Simulation summary

formula; symmetry; system; method; result
Mg3V2Al18; Fd-3m; -; DFT-r2SCAN; "shear modulus 62.5 GPa; Young's modulus 153 GPa; Poisson ratio 0.23; density 2.89 g/cm³; hydrostatic bulk modulus 93.9 GPa; universal anisotropy index 0.05"
Zr4NiCu(100) surface; I422; d_slab = 6.5 Å; DFT (LDA); density of states within about 0.2 eV of the Fermi level 1.166 states/eV per atom
AgGaI3Br; P1; -; r2SCAN+rVV10; "nearest neighbours (Ga–Br) 2.36 Å; nearest neighbours (Ga–I) 2.56 Å; nearest neighbours (Ag–Br) 2.74 Å"
RbPdAsS4; I4/mcm; -; r2SCAN+rVV10; "field gradient Vzz (Rb) 2.16 ×10²¹ V/m²; field gradient's asymmetry (Rb) 0.00; quadrupole coupling size (Rb) 6.97 MHz; highest NQR line (Rb) 3.49 MHz; field gradient Vzz (As) -3.16 ×10²¹ V/m²; field gradient's asymmetry (As) 0.00"
Ca2TiO4; Pnma; V on Ti's site; r2SCAN with HSE06 band edges; "transition level above valence band (+1/0) 3.75 eV; transition level below conduction band (+1/0) 2.08 eV; transition level above valence band (0/-1) 4.83 eV; transition level below conduction band (0/-1) 1.00 eV"
NZP-type RbTi2(PO4)3; -; -; vdW-DF3-opt2; formation energy -2.71 eV/atom
Ra3HgNb2O9; P-3m1; -; DFT-r2SCAN; "electron mass (in the ab plane) 0.94 m_e; electron mass (along c) 1.6 m_e"
C5H5BrCuIN2; P2_1/c; -; r2SCAN+rVV10; "field gradient Vzz (Cu) -4.72 ×10²¹ V/m²; field gradient's asymmetry (Cu) 0.41; quadrupole coupling size (Cu) 25.1 MHz; highest NQR line (Cu) 12.9 MHz; field gradient Vzz (I) -22.4 ×10²¹ V/m²; field gradient's asymmetry (I) 0.75"